Within r²SCAN with spin–orbit coupling, Ge2S6Si (Ibam) is found to have a thermoelectric power of the undoped crystal at 900 K of -430 μV K⁻¹.

Within HSE06 with spin–orbit coupling, antiperovskite BiCa3N is found to have a thermoelectric power of the undoped crystal at 300 K of 325 μV K⁻¹, a thermoelectric power of the undoped crystal at 600 K of 166 μV K⁻¹ and a thermoelectric power of the undoped crystal at 900 K of 104 μV K⁻¹.

Ti3Pd4Sb4 (I-42m) was studied in r²SCAN with spin–orbit coupling (remark: The undoped crystal's own electrons and holes change the coefficient by 10 μV/K or more up to 10¹⁸ per cm³ at 600 K and up to 10¹⁹ at 900 K, and the second set's often at heavier doping and lower temperature too. Those values hang on the gap, and on giving electrons and holes the same relaxation time), where its thermoelectric power of the undoped crystal at 600 K equals 131 μV K⁻¹ and its thermoelectric power of the undoped crystal at 900 K equals 94 μV K⁻¹.

Within r²SCAN with spin–orbit coupling, BaCa2As2 (P-3m1) is found to have an intrinsic S_aa(900 K) of -804 μV K⁻¹ and an intrinsic Seebeck coefficient along the c axis at 900 K of -865 μV K⁻¹.

Within HSE06 with spin–orbit coupling, O6Rh2W (P4_2/mnm) is found to have an intrinsic S_aa(900 K) of -476 μV K⁻¹ and an intrinsic Seebeck coefficient along the c axis at 900 K of -321 μV K⁻¹.

Within HSE06 with spin–orbit coupling, Ga7Pt3 (Im-3m) is found to have a thermoelectric power of the undoped crystal at 300 K of -1 μV K⁻¹, a thermoelectric power of the undoped crystal at 600 K of -1 μV K⁻¹ and a thermoelectric power of the undoped crystal at 900 K of -2 μV K⁻¹.

CsNdTe2 (R-3m) was studied in r²SCAN with spin–orbit coupling, where its intrinsic S_aa(600 K) equals 52 μV K⁻¹, its intrinsic S_aa(900 K) equals -73 μV K⁻¹, its intrinsic Seebeck coefficient along the c axis at 600 K equals -809 μV K⁻¹ and its intrinsic Seebeck coefficient along the c axis at 900 K equals -585 μV K⁻¹.

BaSb (P-62m) was studied in r²SCAN with spin–orbit coupling (remark: The undoped crystal's own electrons and holes change the coefficient by 10 μV/K or more up to 10¹⁹ per cm³ at 600 K and up to 10²⁰ at 900 K, and the second set's often at heavier doping and lower temperature too. Those values, of which some even have their sign reversed, hang on the gap, and on giving electrons and holes the same relaxation time. r2SCAN usually makes a gap too narrow. HSE06 gives these bands a gap of 0.50 eV), where its intrinsic S_aa(300 K) equals 257 μV K⁻¹, its intrinsic S_aa(600 K) equals 206 μV K⁻¹, its intrinsic S_aa(900 K) equals 181 μV K⁻¹, its intrinsic Seebeck coefficient along the c axis at 300 K equals -463 μV K⁻¹, its intrinsic Seebeck coefficient along the c axis at 600 K equals -335 μV K⁻¹ and its intrinsic Seebeck coefficient along the c axis at 900 K equals -300 μV K⁻¹.

C2PtRb2 (P-3m1) was studied in HSE06 with spin–orbit coupling, where its thermoelectric power of the undoped crystal at 900 K equals -38 μV K⁻¹.

Within r²SCAN with spin–orbit coupling, Cd3Te2S (P3m1) (remark: The undoped crystal's own electrons and holes change the coefficient by 10 μV/K or more up to 10¹⁸ per cm³ at 600 K and up to 10¹⁹ at 900 K, and the second set's often at heavier doping and lower temperature too. Those values, of which some even have their sign reversed, hang on the gap, and on giving electrons and holes the same relaxation time. r2SCAN usually makes a gap too narrow. HSE06 gives these bands a gap of 0.70 eV) is found to have a thermoelectric power of the undoped crystal at 300 K of -240 μV K⁻¹, a thermoelectric power of the undoped crystal at 600 K of -156 μV K⁻¹ and a thermoelectric power of the undoped crystal at 900 K of -128 μV K⁻¹.

Within r²SCAN with spin–orbit coupling, NaTl-type GaLi (remark: The undoped crystal's own electrons and holes change the coefficient by 10 μV/K or more up to 10²⁰ per cm³ at 300 K, up to 10²⁰ at 600 K and up to 10²⁰ at 900 K, and the second set's often at heavier doping and lower temperature too. Those values, of which some even have their sign reversed, hang on the overlap, and on giving electrons and holes the same relaxation time. r2SCAN can close a real gap. HSE06 gives these bands no gap) is found to have a thermoelectric power of the undoped crystal at 300 K of -10 μV K⁻¹, a thermoelectric power of the undoped crystal at 600 K of -10 μV K⁻¹ and a thermoelectric power of the undoped crystal at 900 K of -11 μV K⁻¹.

Cu2O (Imma) was studied in HSE06 with spin–orbit coupling, where its intrinsic S_aa(600 K) equals -589 μV K⁻¹, its intrinsic S_aa(900 K) equals -393 μV K⁻¹, its undoped b-axis Seebeck coefficient at 600 K equals -629 μV K⁻¹, its undoped b-axis Seebeck coefficient at 900 K equals -422 μV K⁻¹, its intrinsic Seebeck coefficient along the c axis at 600 K equals -259 μV K⁻¹ and its intrinsic Seebeck coefficient along the c axis at 900 K equals -157 μV K⁻¹.

Within HSE06 with spin–orbit coupling, AsLiSr (Pnma) is found to have a thermoelectric power of the undoped crystal at 900 K of -63 μV K⁻¹.

Within r²SCAN with spin–orbit coupling, CaSr2Te3 (P-3m1) is found to have a thermoelectric power of the undoped crystal at 900 K of -304 μV K⁻¹.

Within HSE06 with spin–orbit coupling, NbP2 (C2/m) is found to have a zero-doping Seebeck coefficient at 300 K in the third most conductive principal direction of 89 μV K⁻¹, a zero-doping Seebeck coefficient at 600 K in the third most conductive principal direction of 118 μV K⁻¹ and a zero-doping Seebeck coefficient at 900 K in the third most conductive principal direction of 108 μV K⁻¹.

Within r²SCAN with spin–orbit coupling, Ag2BaSe4Si (I-42m) (remark: The undoped crystal's own electrons and holes change the coefficient by 10 μV/K or more up to 10¹⁸ per cm³ at 900 K, and the second set's often at heavier doping and lower temperature too. Those values hang on the gap, and on giving electrons and holes the same relaxation time. r2SCAN usually makes a gap too narrow. HSE06 gives these bands a gap of 1.21 eV) is found to have a thermoelectric power of the undoped crystal at 600 K of -261 μV K⁻¹ and a thermoelectric power of the undoped crystal at 900 K of -188 μV K⁻¹.